Calculated properties

With r2SCAN, we obtain for TaRhAuZn intermetallic (P4mm) a perceptual lightness L* of 80, an a* coordinate in CIELAB color space of 0.00, a CIELAB b* (+ yellow, − blue) of 8 and a C* value in CIELAB color space of 8.
With r2SCAN, we obtain for NbWIr2 (P4/mmm) a perceptual lightness L* of 80, an a* coordinate in CIELAB color space of -3, a CIELAB b* (+ yellow, − blue) of -1 and a C* value in CIELAB color space of 3.
With r2SCAN, we obtain for TbAgPb intermetallic (P63mc) a perceptual lightness L* of 79, an a* coordinate in CIELAB color space of 1, a CIELAB b* (+ yellow, − blue) of 5 and a C* value in CIELAB color space of 5.
With r2SCAN, we obtain for La3Y intermetallic (Cmmm) a perceptual lightness L* of 87, an a* coordinate in CIELAB color space of -1, a CIELAB b* (+ yellow, − blue) of 1 and a C* value in CIELAB color space of 1.
Calculations on La6As3SeS2 (C2/m) with r²SCAN+rVV10 yield a perceptual lightness L* of 56, an a* coordinate in CIELAB color space of -10, a CIELAB b* (+ yellow, − blue) of -6 and a C* value in CIELAB color space of 11.
With r2SCAN, we obtain for platinum digermanide (PtGe2) (Pnnm) a perceptual lightness L* of 72, an a* coordinate in CIELAB color space of 0.00, a CIELAB b* (+ yellow, − blue) of -6 and a C* value in CIELAB color space of 6.
With r2SCAN, we obtain for La3Au2O (lanthanum gold oxide) (C2/c) a perceptual lightness L* of 75, an a* coordinate in CIELAB color space of 1, a CIELAB b* (+ yellow, − blue) of 17 and a C* value in CIELAB color space of 17.
Calculations on Ag3Zn7 intermetallic (C2/m) with r2SCAN yield a perceptual lightness L* of 90, an a* coordinate in CIELAB color space of 1, a CIELAB b* (+ yellow, − blue) of 0.00 and a C* value in CIELAB color space of 1.
Calculations on Ba2PdIn7 (P-4m2) with r2SCAN yield a perceptual lightness L* of 81, an a* coordinate in CIELAB color space of 1, a CIELAB b* (+ yellow, − blue) of 0.00 and a C* value in CIELAB color space of 2.
With r2SCAN, we obtain for Sc3Pt5 intermetallic (Cmmm) a perceptual lightness L* of 76, an a* coordinate in CIELAB color space of 3, a CIELAB b* (+ yellow, − blue) of 1 and a C* value in CIELAB color space of 3.
With r2SCAN, we obtain for YAu2Si (yttrium gold silicide) (Cmcm) a perceptual lightness L* of 77, an a* coordinate in CIELAB color space of -2, a CIELAB b* (+ yellow, − blue) of -1 and a C* value in CIELAB color space of 3.
With r2SCAN, we obtain for Sr2LaY intermetallic (P4mm) a perceptual lightness L* of 82, an a* coordinate in CIELAB color space of -1, a CIELAB b* (+ yellow, − blue) of 1 and a C* value in CIELAB color space of 1.
Calculations on Ba4SrAu4 intermetallic (C2/m) with r2SCAN yield a perceptual lightness L* of 88, an a* coordinate in CIELAB color space of -5, a CIELAB b* (+ yellow, − blue) of 2 and a C* value in CIELAB color space of 5.
Calculations on Zr3Ni4Al2 intermetallic (C2/m) with r2SCAN yield a perceptual lightness L* of 78, an a* coordinate in CIELAB color space of 1, a CIELAB b* (+ yellow, − blue) of 5 and a C* value in CIELAB color space of 5.
Calculations on CuZnSeS (R3m) with r2SCAN yield a perceptual lightness L* of 29, an a* coordinate in CIELAB color space of 18, a CIELAB b* (+ yellow, − blue) of -12 and a C* value in CIELAB color space of 21.
With r2SCAN, we obtain for La3Ni7Pd2 intermetallic (R-3m) a perceptual lightness L* of 80, an a* coordinate in CIELAB color space of -1, a CIELAB b* (+ yellow, − blue) of 3 and a C* value in CIELAB color space of 3.
With r2SCAN, we obtain for CoNi7 intermetallic (Fm-3m) a perceptual lightness L* of 86 and an a* coordinate in CIELAB color space of 1.
With r2SCAN, we obtain for Ti2Zn2In intermetallic (Cmmm) a perceptual lightness L* of 76, an a* coordinate in CIELAB color space of 0.00, a CIELAB b* (+ yellow, − blue) of 6 and a C* value in CIELAB color space of 6.
Calculations on LaCuSi (lanthanum copper silicide) (P63/mmc) with r2SCAN yield a perceptual lightness L* of 70, an a* coordinate in CIELAB color space of 4, a CIELAB b* (+ yellow, − blue) of 0.00 and a C* value in CIELAB color space of 4.
Calculations on RhPd3Zn4 intermetallic (Pmmm) with r2SCAN yield a perceptual lightness L* of 78, an a* coordinate in CIELAB color space of 2, a CIELAB b* (+ yellow, − blue) of 3 and a C* value in CIELAB color space of 4.
With r2SCAN, we obtain for Ni8Ge2As (Immm) a perceptual lightness L* of 79, an a* coordinate in CIELAB color space of 2, a CIELAB b* (+ yellow, − blue) of 9 and a C* value in CIELAB color space of 9.
Calculations on InTa5S8 (indium tantalum sulfide) (C2/m) with r2SCAN yield a perceptual lightness L* of 67, an a* coordinate in CIELAB color space of 2, a CIELAB b* (+ yellow, − blue) of 1 and a C* value in CIELAB color space of 2.
Calculations on Sc6PtGa5 (Cmmm) with r2SCAN yield a perceptual lightness L* of 78, an a* coordinate in CIELAB color space of 0.00, a CIELAB b* (+ yellow, − blue) of 4 and a C* value in CIELAB color space of 4.
With r2SCAN, we obtain for Nb2CuSn intermetallic (P4/mmm) a perceptual lightness L* of 76, an a* coordinate in CIELAB color space of 0.00, a CIELAB b* (+ yellow, − blue) of 0.00 and a C* value in CIELAB color space of 0.00.
With r2SCAN, we obtain for SrMgPdZn2 intermetallic (Imm2) a perceptual lightness L* of 90, an a* coordinate in CIELAB color space of -2, a CIELAB b* (+ yellow, − blue) of 8 and a C* value in CIELAB color space of 9.
With r2SCAN, we obtain for Rh4Pt4In intermetallic (I4/mmm) a perceptual lightness L* of 88, an a* coordinate in CIELAB color space of -1, a CIELAB b* (+ yellow, − blue) of 3 and a C* value in CIELAB color space of 3.
With r2SCAN, we obtain for ZrNiIr intermetallic (P63/mmc) a perceptual lightness L* of 77, an a* coordinate in CIELAB color space of 1, a CIELAB b* (+ yellow, − blue) of 4 and a C* value in CIELAB color space of 4.
Calculations on ZrMnNiAl5 intermetallic (I4mm) with r2SCAN yield a perceptual lightness L* of 77, an a* coordinate in CIELAB color space of 2, a CIELAB b* (+ yellow, − blue) of 2 and a C* value in CIELAB color space of 3.
With r2SCAN, we obtain for Ba2InSn7 intermetallic (P-4m2) a perceptual lightness L* of 83, an a* coordinate in CIELAB color space of 0.00, a CIELAB b* (+ yellow, − blue) of -2 and a C* value in CIELAB color space of 2.
With r2SCAN, we obtain for SmNi2B2 (C2/c) a perceptual lightness L* of 77, an a* coordinate in CIELAB color space of -2, a CIELAB b* (+ yellow, − blue) of 5 and a C* value in CIELAB color space of 6.
With r2SCAN, we obtain for ZrPdIn2 intermetallic (Cmcm) a perceptual lightness L* of 77, an a* coordinate in CIELAB color space of -3, a CIELAB b* (+ yellow, − blue) of 7 and a C* value in CIELAB color space of 7.
With r2SCAN, we obtain for Ca2Au3Sb (Fmmm) a perceptual lightness L* of 78, an a* coordinate in CIELAB color space of -6, a CIELAB b* (+ yellow, − blue) of 11 and a C* value in CIELAB color space of 13.